Calculated properties

Compound	Space group	Case	Theory	Result
LuBiC3N6	R3	(0001) in-plane biaxial strain of +2%	r²SCAN	strain energy 2.743 meV per atom; direction-averaged in-plane stress σ_ip (positive for tension) 1.666 GPa
Ba2Fe2OS2F2	I4/mmm	at 300 K	r²SCAN	median mean free path of heat carriers 19 nm; κ-weighted median phonon speed 2.4 km/s; median relaxation time τ of the heat carriers 8.8 ps